First-principles data

Formula  Space group  System  Functional  Remark  Result
Ti2NbSb  Ama2, no. 40  -  HSE06  -  average DOS within approximately ±0.2 eV of the Fermi level 1.022 states/eV per atom
CsZnNpS3  Cmcm  -  r2SCAN+rVV10 shifted to the HSE06 gap  -  n(0) 2.28; clamped-ion dielectric permittivity ε(∞) 5.22; refractive index n (λ = 589 nm) 2.44; long-wavelength refractive-index anisotropy 0.339; optical anisotropy Δn (589 nm) 0.448; direct absorption edge (α = 1 μm⁻¹) 1.76 eV
K2AgBaBr5  Cmc21, no. 36  -  r2SCAN+rVV10  -  heat of formation -1.78 eV/atom
β-dibarium titanate  -  substitutional C impurity at the O site (C(O)), atomic position 4e: 0.14, 0.68, 0.64  r2SCAN with HSE06 band edges  further charges may be stable  unpaired electron count at charge +4 0.00; unpaired electron count at charge +1 1; unpaired electron count at charge 0 2; unpaired electron count at charge -1 1; unpaired electron count at charge -2 0.00
C30H22N8O2  P-1, no. 2  -  r2SCAN+rVV10  -  O-site Vzz -12.9 ×10²¹ V/m²; oxygen electric field gradient (EFG) asymmetry parameter 0.87; modulus of the oxygen nuclear quadrupole coupling e²Qq/h 7.99 MHz; frequency of the uppermost O NQR line 2.16 MHz
KUSiO5  C2/c, no. 15  -  HSE06  -  calculated bandgap 3.94 eV
C4H12F6N10Si  P-1, no. 2  -  r2SCAN+rVV10  -  electron occupation of the 3p subshell per silicon atom 0.6; occupied Si 3p band center relative to the valence band maximum -7.09 eV; electron occupation of the 2p subshell per carbon atom 1.9; occupied C 2p band center relative to the valence band maximum -7.15 eV; electron occupation of the 2p subshell per nitrogen atom 3.7; occupied N 2p band center relative to the valence band maximum -5.82 eV
tetragonal Zr3Te(110)/pyroxene-type BiGaO3(001) junction  -  -  r2SCAN+rVV10  -  shortest interatomic distance across the interface 1.95 Å; interfacial dipole -1.61 eV